Formula  Symmetry  Theory  Average electron effective mass [mₑ]
trigonal LiCaAlH6  P-31c  r2SCAN  0.54